Computed values

Task: estimate the r2SCAN+rVV10 result for Ag₂AlGaTe₄ (#82).
Answer: V/N 30.3 Å³ per atom

Task: estimate the r2SCAN+rVV10 result for an AlGaSe₃(010) slab (#9) (terminated by a half-occupied layer of Ga₂Se₂, with AlSe₂ beneath).
Answer: γ_surf 0.60 J/m²

Task: estimate the r2SCAN+U result for AgMnF4 (P21/c).
Answer: second-order elastic constant C44 40.2 GPa, second-order elastic constant C55 16.1 GPa, second-order elastic constant C66 30.5 GPa, second-order elastic constant C15 4.5 GPa, second-order elastic constant C25 4.9 GPa and second-order elastic constant C35 17.4 GPa

Task: estimate the HSE06 result for Al₄BaO₇ (#15).
Answer: calculated Eg (direct) 5.43 eV, density 3.58 g/cm^3 and formation energy ΔEcp relative to the most competing phases 0 meV/atom

Q: What does B3PW91 give for N₈Si₃Sn₃ (#5)?
A: The calculated maximum gap around the Fermi energy is 2.970 eV and the calculated HOMO-LUMO energy gap ΔEHL is 2.970 eV.

Q: What does r2SCAN+rVV10 give for C₃H₁₄Cl₅N (#9)?
A: The distance to the convex hull is 50 meV/atom, the cohesive energy is 3.36 eV/atom and the density is 1.45 g/cm^3.

Task: estimate the DD-RSH-CAM result for an As atom occupying a S lattice site (As_S) in DyPS₄ (#142) (site 32g at 0.09 0.11 0.0) (remark: 4f levels left out).
Answer: transition level ε(3+/+) measured from the VBM 0.50 eV, transition level ε(3+/+) measured down from the CBM 3.21 eV, transition level ε(+/-) measured from the VBM 1.99 eV and transition level ε(+/-) measured down from the CBM 1.71 eV

Q: What does AM05 give for L12 CrNi₃ (+2% uniaxial strain along [001])?
A: The magnetic moment per atom is 0.53 Bohr magnetons per atom.

Task: estimate the r2SCAN result for NiPd₂Sc₃ (#123) (-2% uniaxial strain along [110]) (remark: doubtful).
Answer: E_strain 2.226 meV/atom

Task: estimate the r2SCAN+rVV10 result for AsBiSb₂ (#160).
Answer: bare conduction-electron plasma energy Ep 2.28 eV, minimum unscreened plasma energy over polarizations 1.93 eV, lowest plasmon energy ħω_pl 15.39 eV, solar energy absorption of an opaque layer 44 %, VLT (10 nm film) 11 % and spectral width of the hyperbolic regime 0.00 eV

Q: What does r2SCAN give for Ra2CrN3 (P-1)?
A: The distance to the convex hull is 0.0 meV/atom, the cohesive energy is 4.36 eV/atom, the density is 7.83 g/cm^3 and the formation energy per atom including spin-orbit coupling is -0.901 eV/atom.

Task: estimate the r2SCAN result for Ag₂GeO₃ (silver metagermanate) (#19).
Answer: density 6.49 g/cm^3, formation energy ΔEcp relative to the most competing phases 18 meV/atom and cohesive energy 3.97 eV/atom

Task: estimate the r2SCAN result for Mg2CdZn2S5 (I-4m2).
Answer: κL along the highest-κ direction at 300 K (r2SCAN, BTE) 10.82 W m⁻¹ K⁻¹

Task: estimate the r2SCAN with HSE06 band edges result for a C atom occupying an O lattice site (C_O) in Sr₂GeO₄ (strontium orthogermanate) (#70) (in the growth that favours it most) (remark: further charges may be stable).
Answer: formation energy (EF = Eg/2) 4.24 eV

Q: What does r2SCAN give for an AlCu₂InSSe₃(11̄0) slab (#1)?
A: The γ_surf is 0.46 J/m².

Task: estimate the r2SCAN+rVV10 result for cubic Y₂O₃(110) deposited on cubic SrTiO₃(110).
Answer: interface separation energy 1.33 J/m², minimum atom–atom distance between film and substrate 2.17 Å and interface dipole -0.604 eV